First-principles data

With AMSET in r2SCAN with spin-orbit coupling, we obtain for tetragonal TiGeO$_4$ (I4$_1$md, no. 109) (temperature: 300, carriers: electrons, doping: 19) a mobility of electrons at 300 K by AMSET of 24 cm²/(V s), a Seebeck coefficient with 10¹⁹ electrons per cm³ at 300 K by AMSET of -281 μV/K and a peak power factor with electrons at 300 K by AMSET of 6.9 μW/(cm K²).